Formula	Symmetry	System	Theory	Remark	Result	expt.
UO₂	Fm3̄m	-	SCAN+rVV10	-	maximum local spin moment 2.043 Bohr magnetons	ordered moment = 1.8 μB (fluorite, for U, 0 K)
Tl₂MnCl₅Br	I4mm	lattice parameters set to Cs₂MnCl₅Br values	PBEsol	-	maximum local spin moment 2.776 Bohr magnetons	-
beta-oxygen (O)	-	-	HSE06+D3(BJ)	-	maximum local spin moment 0.645 Bohr magnetons	-
Eu₂FeH₆	Fm3̄m	(001) in-plane biaxial strain of +1%, no out-of-plane cell relaxation	PBEsol+SOC	-	maximum local spin moment 6.513 Bohr magnetons; largest absolute orbital contribution to an atom's magnetic moment 0.381 Bohr magnetons	-
ordered MnCd₀.₅Hg₀.₅S₁.₅Se₀.₅	Pm	-	HSE06	not the ground state	maximum local spin moment 4.522 Bohr magnetons	-
MgCoMn₃O₈	P6₃mc	-	PBEsol+SOC	not the ground state	maximum local spin moment 2.722 Bohr magnetons; largest absolute orbital contribution to an atom's magnetic moment 0.158 Bohr magnetons	-
Sr₂OsRhO₆	R3̄	-	r2SCAN	-	maximum local spin moment 1.924 Bohr magnetons	-
Na₂RuBr₆	R3̄	lattice parameters set to Ag₂RuBr₆ values	HSE06	-	maximum local spin moment 1.666 Bohr magnetons	-
Pb₂MnTeO₆	Fm3̄m	-	LDA+U	not the ground state	maximum local spin moment 4.468 Bohr magnetons	-
EuOH	R-3m	-4.5% biaxial strain in the (0001) plane, other dimensions held	PBEsol	-	maximum local spin moment 6.016 Bohr magnetons; elastic strain energy 49.92 meV atom⁻¹; half-trace of the in-plane stress tensor (compression negative) -15.02 GPa	-
CrTiSi₃C₅	P3m1	-	r2SCAN+SOC	-	maximum local spin moment 2.177 Bohr magnetons; largest absolute orbital contribution to an atom's magnetic moment 0.016 Bohr magnetons	-
Hf3NbCu4	P4/mmm	-	WC	doubtful	maximum local spin moment 0.154 Bohr magnetons	-
Gd₂Si₂O₇	C2/m	at a pressure of 20 GPa	PBEsol	-	maximum local spin moment 6.828 Bohr magnetons	-
Sr₂MnTeO₆	I4/m	-	HISS	not the ground state	maximum local spin moment 4.412 Bohr magnetons	-
SrPb3TiVO8	Amm2	-	r2SCAN	-	maximum local spin moment 0.952 Bohr magnetons	-
Sr₂CoZnO₂Se₂	P3m1	under uniaxial strain of -1.5% in the [112̄0] direction	LDA+U	not the ground state	maximum local spin moment 2.455 Bohr magnetons	-
Cs₈Al₈AsTe₁₅	P1	-	PBEsol	-	maximum local spin moment 0.354 Bohr magnetons	-
PuF₃	P6₃/mmc	under uniaxial strain of +0.8% in the [112̄0] direction	r2SCAN	-	maximum local spin moment 4.992 Bohr magnetons	-